Computed values

## AlAgGeTe4 (I-4, no. 82)
r2SCAN+rVV10 and r2SCAN results
remark: signs depend on the cell's orientation
piezoelectric constant d14: 1.2 pC/N
piezoelectric constant d15: 2.8 pC/N
piezoelectric constant d31: 4.0 pC/N
piezoelectric constant d36: 3.4 pC/N

## NiCr2GeO6 (R3)
r2SCAN+U and HSE06 results
remark: signs depend on the cell's orientation
piezoelectric constant d11: -0.4 pC/N
piezoelectric constant d14: 0.6 pC/N
piezoelectric constant d15: -2.7 pC/N
piezoelectric constant d22: -0.9 pC/N
piezoelectric constant d31: -0.6 pC/N
piezoelectric constant d33: -0.1 pC/N

## Zn3(BO3)(PO4) (Cm)
DFT (r2SCAN) results
remark: signs depend on the cell's orientation
piezoelectric constant d31: -5.6 pC/N
piezoelectric constant d32: -1.2 pC/N
piezoelectric constant d33: 4.9 pC/N
piezoelectric constant d35: 7.5 pC/N

## AlInZn3O6 (R3m, no. 160)
DFT (r2SCAN) results
remark: signs depend on the cell's orientation
piezoelectric constant d15: -2.6 pC/N
piezoelectric constant d22: 1.1 pC/N
piezoelectric constant d31: -0.8 pC/N
piezoelectric constant d33: 1.8 pC/N

## Ga2CuAgO4 (P-6m2, no. 187)
DFT (r2SCAN) results
remark: signs depend on the cell's orientation
piezoelectric constant d22: 0.1 pC/N

## Ba2Ti6O11N2 (Cm)
DFT (r2SCAN) results
remark: signs depend on the cell's orientation
piezoelectric constant d31: 2.1 pC/N
piezoelectric constant d32: 0.1 pC/N
piezoelectric constant d33: 1.0 pC/N
piezoelectric constant d35: -0.3 pC/N

## PrKSiS4 (P21, no. 4)
r2SCAN+rVV10 and r2SCAN results
remark: signs depend on the cell's orientation
piezoelectric constant d34: -4.5 pC/N
piezoelectric constant d36: 2.5 pC/N

## Sr6Y2Al4O15 (C2)
DFT (r2SCAN) results
remark: signs depend on the cell's orientation
piezoelectric constant d14: -3.4 pC/N
piezoelectric constant d16: 6.7 pC/N
piezoelectric constant d21: 2.2 pC/N
piezoelectric constant d22: 2.3 pC/N
piezoelectric constant d23: -1.9 pC/N
piezoelectric constant d25: 1.6 pC/N

## ordered Ba0.75Sr0.25MgF4 (Cm, no. 8)
DFT (r2SCAN) results
remark: signs depend on the cell's orientation
piezoelectric constant d31: 10.2 pC/N
piezoelectric constant d32: -1.2 pC/N
piezoelectric constant d33: -4.8 pC/N
piezoelectric constant d35: -4.2 pC/N

## ordered MgSnAs1.5P0.5 (C2, no. 5)
r2SCAN+rVV10 and r2SCAN results
remark: signs depend on the cell's orientation
piezoelectric constant d34: -1.6 pC/N
piezoelectric constant d36: -1.7 pC/N

## Sc4Y3LaO12 (Pm, no. 6)
DFT (r2SCAN) results
remark: signs depend on the cell's orientation
piezoelectric constant d11: -1.2 pC/N
piezoelectric constant d12: 0.0 pC/N
piezoelectric constant d13: 0.7 pC/N
piezoelectric constant d15: 2.4 pC/N
piezoelectric constant d24: 2.4 pC/N
piezoelectric constant d26: -3.5 pC/N

## β-Cu2HgI4 (I-42m)
r2SCAN+rVV10 and r2SCAN results
remark: signs depend on the cell's orientation
piezoelectric constant d14: -20.5 pC/N
piezoelectric constant d36: -14.7 pC/N